Calculated properties

Li2Ba2Cd (space group Immm) by DFT (r2SCAN) -> V<sub>zz</sub>(Li) 0.12 ×10²¹ V/m², V<sub>zz</sub>(Ba) 2.03 ×10²¹ V/m², electric field gradient asymmetry η at the barium nucleus 0.87, magnitude of the Ba quadrupole coupling constant 11.6 MHz
Fr2NaPuCl6 (space group Fm-3m) by r²SCAN+U -> V<sub>zz</sub>(Fr) 0.078 ×10²¹ V/m², electric field gradient asymmetry η at the francium nucleus 0.00, V<sub>zz</sub>(Na) -0.079 ×10²¹ V/m², electric field gradient asymmetry η at the sodium nucleus 0.00, magnitude of the Na quadrupole coupling constant 0.198 MHz, highest-frequency Na NQR line 0.099 MHz
Sr<sub>2</sub>Au<sub>3</sub>ZnIn<sub>4</sub> (space group P-4m2) by DFT (r2SCAN) -> V<sub>zz</sub>(Sr) 2.31 ×10²¹ V/m², electric field gradient asymmetry η at the strontium nucleus 0.13, magnitude of the Sr quadrupole coupling constant 17.1 MHz, highest-frequency Sr NQR line 2.84 MHz, V<sub>zz</sub>(Zn) -2.13 ×10²¹ V/m², electric field gradient asymmetry η at the zinc nucleus 0.00
Ni<sub>7</sub>Rh<sub>2</sub>Cu (space group P-1) by DFT (r2SCAN) -> V<sub>zz</sub>(Rh) 0.93 ×10²¹ V/m², electric field gradient asymmetry η at the rhodium nucleus 0.44, V<sub>zz</sub>(Cu) 0.44 ×10²¹ V/m², electric field gradient asymmetry η at the copper nucleus 0.24, magnitude of the Cu quadrupole coupling constant 2.32 MHz, highest-frequency Cu NQR line 1.17 MHz
ScCrF<sub>5</sub> (space group P2<sub>1</sub>/c) by r²SCAN+U -> V<sub>zz</sub>(Sc) 1.00 ×10²¹ V/m², electric field gradient asymmetry η at the scandium nucleus 0.76, magnitude of the Sc quadrupole coupling constant 5.31 MHz, highest-frequency Sc NQR line 1.07 MHz, V<sub>zz</sub>(Cr) -1.25 ×10²¹ V/m², electric field gradient asymmetry η at the chromium nucleus 0.55
Ag2AuAsTe4 (space group P2/m) by r²SCAN+rVV10 -> V<sub>zz</sub>(As) 1.10 ×10²¹ V/m², electric field gradient asymmetry η at the arsenic nucleus 0.29, magnitude of the As quadrupole coupling constant 8.24 MHz, highest-frequency As NQR line 4.17 MHz
La<sub>2</sub>Pd<sub>3</sub>AuGa<sub>4</sub> (space group P-4m2) by DFT (r2SCAN) -> V<sub>zz</sub>(La) 4.04 ×10²¹ V/m², electric field gradient asymmetry η at the lanthanum nucleus 0.24, magnitude of the La quadrupole coupling constant 20.1 MHz, highest-frequency La NQR line 4.29 MHz
Re<sub>3</sub>As<sub>7</sub> (space group Im-3m) by DFT (r2SCAN) -> V<sub>zz</sub>(Re) -12.6 ×10²¹ V/m², electric field gradient asymmetry η at the rhenium nucleus 0.00, magnitude of the Re quadrupole coupling constant 590 MHz, highest-frequency Re NQR line 177 MHz
C<sub>14</sub>H<sub>16</sub>CdI<sub>2</sub>N<sub>4</sub>O<sub>2</sub> (space group C2/c) by r²SCAN+rVV10 -> V<sub>zz</sub>(Cd) 4.44 ×10²¹ V/m², electric field gradient asymmetry η at the cadmium nucleus 0.57, V<sub>zz</sub>(O) -15.7 ×10²¹ V/m², electric field gradient asymmetry η at the oxygen nucleus 0.07, magnitude of the O quadrupole coupling constant 9.71 MHz, highest-frequency O NQR line 2.91 MHz
SrYBi (space group I4/mmm) by r²SCAN+rVV10 -> V<sub>zz</sub>(Sr) -2.85 ×10²¹ V/m², electric field gradient asymmetry η at the strontium nucleus 0.00, magnitude of the Sr quadrupole coupling constant 21.0 MHz, highest-frequency Sr NQR line 3.50 MHz, V<sub>zz</sub>(Y) -6.23 ×10²¹ V/m², electric field gradient asymmetry η at the yttrium nucleus 0.46
ZrPTe (space group Immm) by DFT (r2SCAN) -> V<sub>zz</sub>(Zr) 5.00 ×10²¹ V/m², electric field gradient asymmetry η at the zirconium nucleus 0.84, magnitude of the Zr quadrupole coupling constant 21.3 MHz, highest-frequency Zr NQR line 5.78 MHz, V<sub>zz</sub>(P) 7.02 ×10²¹ V/m², electric field gradient asymmetry η at the phosphorus nucleus 0.18
Sr<sub>3</sub>Bi<sub>2</sub>F (space group Pnma) by r²SCAN+rVV10 -> V<sub>zz</sub>(F) -0.23 ×10²¹ V/m², electric field gradient asymmetry η at the fluorine nucleus 0.73
Ni<sub>2</sub>ZnIn<sub>2</sub> (space group Immm) by DFT (r2SCAN) -> V<sub>zz</sub>(Ni) -2.19 ×10²¹ V/m², electric field gradient asymmetry η at the nickel nucleus 0.24, magnitude of the Ni quadrupole coupling constant 8.57 MHz, highest-frequency Ni NQR line 4.32 MHz, V<sub>zz</sub>(Zn) 8.82 ×10²¹ V/m², electric field gradient asymmetry η at the zinc nucleus 0.87
TlHgFeF<sub>6</sub> (space group P-31c) by r²SCAN+U -> V<sub>zz</sub>(Tl) -1.47 ×10²¹ V/m², electric field gradient asymmetry η at the thallium nucleus 0.01, V<sub>zz</sub>(Fe) 0.96 ×10²¹ V/m², electric field gradient asymmetry η at the iron nucleus 0.00, V<sub>zz</sub>(F) -6.42 ×10²¹ V/m², electric field gradient asymmetry η at the fluorine nucleus 0.77
LaAl<sub>12</sub>O<sub>19</sub> (space group P6<sub>3</sub>mc) by DFT (r2SCAN) -> V<sub>zz</sub>(La) -5.93 ×10²¹ V/m², electric field gradient asymmetry η at the lanthanum nucleus 0.08, magnitude of the La quadrupole coupling constant 29.5 MHz, highest-frequency La NQR line 6.33 MHz
SrPd<sub>6</sub>Sb<sub>4</sub> (space group P-6m2) by DFT (r2SCAN) -> V<sub>zz</sub>(Sr) -2.51 ×10²¹ V/m², electric field gradient asymmetry η at the strontium nucleus 0.00, magnitude of the Sr quadrupole coupling constant 18.5 MHz, highest-frequency Sr NQR line 3.09 MHz